Sn₄P₃S (Pm-3m, cubic)
functional: r2SCAN
atomic volume: 22 Å^3/atom